orthorhombic GdAlO3 | r2SCAN meta-GGA | phonon cutoff frequency: 747 cm⁻¹ | phonon band center: 390 cm⁻¹ | Debye temperature from the first moment of the phonon density of states: 748 K | largest phonon band gap: 24 cm⁻¹ | zero-point energy (ZPE): 72.5 meV atom⁻¹ | isochoric specific heat capacity (298 K): 0.394 J/g·K
triclinic MnMo2O8 [P-1] | r2SCAN+U+rVV10 | phonon cutoff frequency: 1054 cm⁻¹ | highest zone-centre LO frequency: 1052 cm⁻¹ | phonon band center: 423 cm⁻¹ | Debye temperature from the first moment of the phonon density of states: 812 K | largest phonon band gap: 157 cm⁻¹ | zero-point energy (ZPE): 78.7 meV atom⁻¹
monoclinic BeSnAsP [Cc] | r2SCAN meta-GGA | phonon cutoff frequency: 575 cm⁻¹ | highest zone-centre LO frequency: 575 cm⁻¹ | phonon band center: 271 cm⁻¹ | Debye temperature from the first moment of the phonon density of states: 519 K | largest phonon band gap: 119 cm⁻¹ | zero-point energy (ZPE): 50.4 meV atom⁻¹
monoclinic ordered Ba0.2Ca0.8Se [C2/m] | r2SCAN+rVV10 | phonon cutoff frequency: 254 cm⁻¹ | highest zone-centre LO frequency: 254 cm⁻¹ | phonon band center: 140 cm⁻¹ | Debye temperature from the first moment of the phonon density of states: 269 K | largest phonon band gap: 0 cm⁻¹ | zero-point energy (ZPE): 26.1 meV atom⁻¹
half-Heusler ZrCoAs | r2SCAN meta-GGA | phonon cutoff frequency: 305 cm⁻¹ | highest zone-centre LO frequency: 305 cm⁻¹ | phonon band center: 201 cm⁻¹ | Debye temperature from the first moment of the phonon density of states: 386 K | largest phonon band gap: 0 cm⁻¹ | zero-point energy (ZPE): 37.5 meV atom⁻¹
hexagonal Rb2ThF6 [P-62m] | r2SCAN meta-GGA | phonon cutoff frequency: 453 cm⁻¹ | phonon band center: 203 cm⁻¹ | Debye temperature from the first moment of the phonon density of states: 390 K | largest phonon band gap: 14 cm⁻¹ | zero-point energy (ZPE): 37.8 meV atom⁻¹ | isochoric specific heat capacity (298 K): 0.394 J/g·K
tetragonal SrAuF4 [I4/mcm] | r2SCAN meta-GGA | phonon cutoff frequency: 480 cm⁻¹ | phonon band center: 210 cm⁻¹ | Debye temperature from the first moment of the phonon density of states: 403 K | largest phonon band gap: 38 cm⁻¹ | zero-point energy (ZPE): 39.1 meV atom⁻¹ | isochoric specific heat capacity (298 K): 0.374 J/g·K
cubic GaCr5Se8 [F-43m] | r2SCAN meta-GGA (remark: may be too low, without LO-TO splitting) | phonon cutoff frequency: 280 cm⁻¹
monoclinic Cu2P7 [C2/m] | r2SCAN meta-GGA | phonon cutoff frequency: 505 cm⁻¹ | phonon band center: 281 cm⁻¹ | Debye temperature from the first moment of the phonon density of states: 539 K | largest phonon band gap: 7 cm⁻¹ | zero-point energy (ZPE): 52.2 meV atom⁻¹ | isochoric specific heat capacity (298 K): 0.549 J/g·K
skutterudite IrAs3 | r2SCAN meta-GGA | phonon cutoff frequency: 315 cm⁻¹ | phonon band center: 200 cm⁻¹ | Debye temperature from the first moment of the phonon density of states: 384 K | largest phonon band gap: 0 cm⁻¹ | zero-point energy (ZPE): 37.2 meV atom⁻¹ | isochoric specific heat capacity (298 K): 0.220 J/g·K
monoclinic MgSi16O32 [P2/m] | r2SCAN meta-GGA | phonon cutoff frequency: 1257 cm⁻¹ | phonon band center: 552 cm⁻¹ | Debye temperature from the first moment of the phonon density of states: 1059 K | largest phonon band gap: 227 cm⁻¹ | zero-point energy (ZPE): 102.7 meV atom⁻¹ | isochoric specific heat capacity (298 K): 0.745 J/g·K
CoAsS [Pmn21] | r2SCAN meta-GGA (remark: may be too low, without LO-TO splitting) | phonon cutoff frequency: 396 cm⁻¹
Ca3As2P [P-62m] | r2SCAN+rVV10 | phonon cutoff frequency: 416 cm⁻¹ | phonon band center: 178 cm⁻¹ | Debye temperature from the first moment of the phonon density of states: 341 K | largest phonon band gap: 114 cm⁻¹ | zero-point energy (ZPE): 33.1 meV atom⁻¹ | isochoric specific heat capacity (298 K): 0.464 J/g·K
monoclinic CsZnH3 [P21/c] | r2SCAN meta-GGA | phonon cutoff frequency: 1691 cm⁻¹ | phonon band center: 590 cm⁻¹ | Debye temperature from the first moment of the phonon density of states: 1131 K | largest phonon band gap: 227 cm⁻¹ | zero-point energy (ZPE): 109.7 meV atom⁻¹ | isochoric specific heat capacity (298 K): 0.375 J/g·K
monoclinic Ba5CaTe6 [C2/m] | r2SCAN+rVV10 | phonon cutoff frequency: 162 cm⁻¹ | highest zone-centre LO frequency: 162 cm⁻¹ | phonon band center: 87 cm⁻¹ | Debye temperature from the first moment of the phonon density of states: 167 K | largest phonon band gap: 0 cm⁻¹ | zero-point energy (ZPE): 16.2 meV atom⁻¹
monoclinic Ca2RhNbO6 [P21/c] | r2SCAN meta-GGA | phonon cutoff frequency: 788 cm⁻¹ | phonon band center: 350 cm⁻¹ | Debye temperature from the first moment of the phonon density of states: 671 K | largest phonon band gap: 55 cm⁻¹ | zero-point energy (ZPE): 65.1 meV atom⁻¹ | isochoric specific heat capacity (298 K): 0.521 J/g·K